r2SCAN+rVV10 run on Ag1 Ba1 In1 Se3 [P2₁/m] finished: average Bader volume per Ag atom = 18.9 Å³, average Bader volume per Ba atom = 27.1 Å³, average Bader volume per In atom = 17.1 Å³, average Bader volume per Se atom = 32.1 Å³
DFT (r2SCAN) run on Ag1 In3 Zn1 [P2₁/m] finished: average Bader volume per Ag atom = 21.2 Å³, average Bader volume per Zn atom = 16.4 Å³, average Bader volume per In atom = 25.3 Å³
r2SCAN+rVV10 run on Br8 In2 Pb1 [C2/c] finished: average Bader volume per Pb atom = 26.3 Å³, average Bader volume per In atom = 18.3 Å³, average Bader volume per Br atom = 38.8 Å³
r2SCAN+rVV10 run on Cl6 Fr2 K1 La1 [Fm-3m] finished: average Bader volume per Fr atom = 48.5 Å³, average Bader volume per K atom = 18.9 Å³, average Bader volume per La atom = 20.1 Å³, average Bader volume per Cl atom = 38.1 Å³